First-principles data

We ran r2SCAN+D4 on C₈H₇BrO₂ (No. 2) (remark: doubtful) and found that its mean electron effective mass is 6.35 m_e. We ran r2SCAN+SOC on Mg₄IrPtSi₂ (No. 187) and found that its density of states within about 0.2 eV of the Fermi level is 0.152 states/eV per atom. When LaCoBN (No. 129) is calculated with r2SCAN+rVV10, the formation energy is -1.02 eV/atom. We ran r²SCAN on AuNbS2 (P63/mmc) and found that its mean Bader charge (Au) is 0.17 e, its mean Bader charge (Nb) is 1.53 e and its mean Bader charge (S) is -0.85 e. When the (110) surface of Cu7SnS8 (F-43m) is calculated with r²SCAN, the surface energy is 0.43 J/m2. When C₁₀H₄F₂ (No. 14) is calculated with r2SCAN+rVV10, the electron density of states mass is 2.1 m_e, the effective density of conduction states at 300 K is 7.7e+19 per cm³, the distance to the next conduction band is 0.03 eV, the hole mass is 8.1 m_e, the hole density of states mass is 7.6 m_e and the effective density of valence states at 300 K is 5.3e+20 per cm³. We ran r²SCAN on Li₂Mg₂(SO₄)₃ (No. 60) and found that its mean Bader charge (Li) is 0.91 e, its mean Bader charge (Mg) is 1.80 e, its mean Bader charge (S) is 4.15 e and its mean Bader charge (O) is -1.49 e. When Zn₃S₂Se (No. 156) (+3% biaxial strain parallel to (0001), zero out-of-plane strain) is calculated with GGA-PBEsol, the calculated smallest direct gap is 1.341 eV. When C₇H₄N₂O₂ (No. 19) is calculated with r2SCAN+rVV10, the volume is 10.5 Å³/atom. When hafnium diarsenide (No. 62) is calculated with r2SCAN + SOC (remark: The undoped crystal's own electrons and holes change the coefficient by 10 μV/K or more up to 10²⁰ per cm³ at 300 K, up to 10²⁰ at 600 K and up to 10²¹ at 900 K, and the second set's often at heavier doping and lower temperature too. Those values, of which some even have their sign reversed, hang on the overlap, and on giving electrons and holes the same relaxation time. r2SCAN can close a real gap), the undoped Seebeck coefficient (300 K) is -13 μV/K, the undoped Seebeck coefficient (600 K) is -12 μV/K and the undoped Seebeck coefficient (900 K) is -10 μV/K. When Rb₂SrP₂O₇ (No. 15) is calculated with r²SCAN, the electron mass (at 14° from the normal to the ab plane) is 0.46 m_e, the electron mass (at 14° from a) is 0.50 m_e and the electron mass (along b) is 0.51 m_e. We ran evGW@r2SCAN on InB3N2P2 (Pmm2) (+3% biaxial strain in the (010) plane) and found that its calculated band gap is 0.55 eV. When CaLa₂N (No. 166) is calculated with r2SCAN+rVV10, the plasma frequency is 1.59 eV, the rms Fermi velocity is 1.99 ×10⁵ m/s, the resistivity times mean free path is 43.4 ×10⁻¹⁶ Ω m², the lowest plasma frequency is 1.11 eV, the highest plasma frequency is 1.79 eV and the resistivity times mean free path along best axis is 36.2 ×10⁻¹⁶ Ω m². We ran r²SCAN on SrMnCoAs₂ (No. 119) and found that its states at the Fermi level is 0.13 per eV per atom. We ran r2SCAN+rVV10 shifted to the HSE06 gap on Rb₃Sn₂Br₄Cl₃ (No. 44) and found that its calculated onset above band gap is 0.00 eV, its onset of direct absorption at 10 per μm is 2.81 eV, its direct absorption at 589 nm is 0.00 per μm and its efficiency of an ideal solar cell 0.5 μm thick by direct absorption is 18.4 %. When cubic cesium hexabromostannate(IV) is calculated with r2SCAN+rVV10, the energy above hull is 0.0 meV/atom, the cohesive energy is 3.01 eV/atom, the density is 4.58 g/cm³ and the formation energy with spin-orbit coupling is -1.456 eV/atom. We ran r²SCAN on ordered Mg₀.₂₅Cd₀.₇₅SeO₃ (No. 2) and found that its energy above hull is 0.0 meV/atom, its cohesive energy is 3.75 eV/atom and its density is 4.90 g/cm³. When a film of Fm-3m platinum(100) on Fm-3m magnesium sulfide (100) is calculated with r2SCAN+rVV10 (remark: this method failed a lab check: work of separation), the work of separation is 1.57 J/m². When Zn2FeSbO6 (R3) is calculated with r2SCAN+U, the hole mass (in the ab plane) is 2.8 m_e and the hole mass (along c) is 6.3 m_e. When cristobalite-like germanium(IV) selenide (No. 122) (temp. 600 K) is calculated with r2SCAN+rVV10, the lattice thermal conductivity (a) is 1.4 W/(m K), the lattice thermal conductivity (b) is 1.4 W/(m K) and the lattice thermal conductivity (c) is 2.2 W/(m K). When RuTeSe (No. 198) (gap: own, wavelength: 365, period: 100, width: 30, height: 150) is calculated with r2SCAN+rVV10, with independent particles, the film's refractive index n at 365 nm is 4.02 and the film's extinction coefficient k at 365 nm is 2.70. When a film of Pm-3m LaPb₃(100) on Fm-3m titanium nitride (100) is calculated with r2SCAN+rVV10, the work of separation is 1.16 J/m², the shortest distance across is 2.73 Å and the contact potential is 0.527 eV. We ran HSE06 + SOC on niobium tetratelluride (No. 124) and found that its undoped conductivity over relaxation time (300 K) is 120 ×10¹⁸ per Ω m s, its undoped conductivity over relaxation time (600 K) is 120 ×10¹⁸ per Ω m s and its undoped conductivity over relaxation time (900 K) is 120 ×10¹⁸ per Ω m s. When Ag₂MgSnSe₄ (No. 121) is calculated with r2SCAN+rVV10, the energy above hull is 32 meV/atom, the cohesive energy is 3.35 eV/atom, the density is 5.19 g/cm³ and the formation energy with spin-orbit coupling is -0.548 eV/atom. When the (Vac_{Ge} + Sn_{Ge}) complex in germanium-I is calculated with HSE, the binding energy (positive if they attract) (Sn_Ge(0) + v_Ge(-1) → Sn_Ge–v_Ge(-1)) is 0.93 eV and the binding energy (positive if they attract) (Sn_Ge(0) + v_Ge(-2) → Sn_Ge–v_Ge(-2)) is 0.92 eV. We ran TPSS on BaAgAlF₆ (No. 149) (under 6 GPa pressure) and found that its calculated smallest direct gap is 3.373 eV. We ran r²SCAN on CN (No. 58) and found that its formation energy is 0.40 eV/atom. When Na3BaSr2Bi3 (Amm2) is calculated with r2SCAN+rVV10, the energy above hull is 1 meV/atom, the cohesive energy is 2.84 eV/atom, the density is 5.46 g/cm³ and the formation energy with spin-orbit coupling is -0.917 eV/atom. We ran r2SCAN+U on CoRh2O4 (Fd-3m) and found that its shear modulus is 61 GPa and its Young's modulus is 167 GPa. When ZrNi₂Al₅ (No. 139) is calculated with r²SCAN, the unscreened plasma energy of free electrons is 4.20 eV, the least unscreened plasma energy over polarisations is 2.91 eV, the lowest plasmon is 17.30 eV, the sunlight absorbed by an opaque piece is 45 %, the daylight through a 10 nm film is 24 % and the width of hyperbolic range is 0.00 eV. When C on Hf's site in HfO2 (Pca21) is calculated with r2SCAN with HSE06 band edges (remark: further charges may be stable), the transition level above valence band (+1/0) is 1.05 eV, the transition level below conduction band (+1/0) is 5.04 eV, the transition level above valence band (0/-2) is 4.06 eV and the transition level below conduction band (0/-2) is 2.02 eV. We ran r²SCAN on Sc7Cl10 (C2/m) and found that its elastic constant (C46) is -1.9 GPa.